## Pt2PdGe (C2/m, monoclinic)
DFT (r2SCAN) results
energy above the convex hull: 2 meV atom⁻¹
crystal binding energy relative to isolated atoms: 5.21 eV per atom
density of states at the Fermi level: 0.16 per eV per atom
unrenormalized Sommerfeld coefficient γ0: 1.48 mJ/(mol K²)
mass density: 15.52 g/cc
heat of formation with spin-orbit effects included: -0.344 eV per atom

## DyEr2In3Te6 (C2/m, monoclinic)
r2SCAN+rVV10 results
remark: 4f levels left out
energy above the convex hull: 22 meV atom⁻¹
density of states at the Fermi level: 0.015 per eV per atom
unrenormalized Sommerfeld coefficient γ0: 0.4 mJ/(mol K²)
mass density: 6.78 g/cc
heat of formation with spin-orbit effects included: -1.108 eV per atom

## NaLiRhO3 (C2/m)
DFT (r2SCAN) results
energy above the convex hull: 13 meV atom⁻¹
crystal binding energy relative to isolated atoms: 4.26 eV per atom
density of states at the Fermi level: 0.56 per eV per atom
unrenormalized Sommerfeld coefficient γ0: 7.98 mJ/(mol K²)
mass density: 4.97 g/cc

## Ca2Au6Zn9 (P6/mmm, hexagonal)
DFT (r2SCAN) results
energy above the convex hull: 81 meV atom⁻¹
crystal binding energy relative to isolated atoms: 2.56 eV per atom
density of states at the Fermi level: 0.37 per eV per atom
unrenormalized Sommerfeld coefficient γ0: 15.0 mJ/(mol K²)
mass density: 9.47 g/cc
heat of formation with spin-orbit effects included: -0.340 eV per atom

## CaOs4Si2 (Cmmm, orthorhombic)
DFT (r2SCAN) results
energy above the convex hull: 0.0 meV atom⁻¹
crystal binding energy relative to isolated atoms: 6.71 eV per atom
density of states at the Fermi level: 0.16 per eV per atom
unrenormalized Sommerfeld coefficient γ0: 2.66 mJ/(mol K²)
mass density: 12.81 g/cc
heat of formation with spin-orbit effects included: -0.431 eV per atom

## Na4Pb (I4/m, tetragonal)
DFT (r2SCAN) results
energy above the convex hull: 18 meV atom⁻¹
crystal binding energy relative to isolated atoms: 1.61 eV per atom
density of states at the Fermi level: 0.22 per eV per atom
unrenormalized Sommerfeld coefficient γ0: 2.55 mJ/(mol K²)
mass density: 3.33 g/cc
heat of formation with spin-orbit effects included: -0.203 eV per atom

## Ti3MnFe4 (P4/mmm, tetragonal)
DFT (r2SCAN) results
energy above the convex hull: 108 meV atom⁻¹
crystal binding energy relative to isolated atoms: 4.58 eV per atom
density of states at the Fermi level: 0.62 per eV per atom
unrenormalized Sommerfeld coefficient γ0: 11.76 mJ/(mol K²)
mass density: 6.47 g/cc

## LaRh3PtB (P6/mmm, hexagonal)
DFT (r2SCAN) results
energy above the convex hull: 0.0 meV atom⁻¹
crystal binding energy relative to isolated atoms: 6.07 eV per atom
density of states at the Fermi level: 0.80 per eV per atom
unrenormalized Sommerfeld coefficient γ0: 11.28 mJ/(mol K²)
mass density: 11.4 g/cc
heat of formation with spin-orbit effects included: -0.708 eV per atom